Computed values

the study of a defect in DD-RSH-CAM (with r2SCAN's lattice and size correction) gives interstitial H in orthorhombic Ba2SiO4 (Pnma) a DD-RSH-CAM donor transition level below the conduction band minimum of 2.61 eV, a defect acceptor level above the VBM (DD-RSH-CAM) of 5.55 eV, a DD-RSH-CAM depth of the defect's deepest level from the nearer band edge of 2.61 eV and a H⁺ interstitial formation energy for EF at the top of the valence band (DD-RSH-CAM, chemical potential set by H2 gas) of -3.53 eV.